We ran r²SCAN on Co3PtN (space group Pm-3m) (elements: metals) and found that its E_form of the lowest-energy stoichiometric antisite pair is 1.75 eV.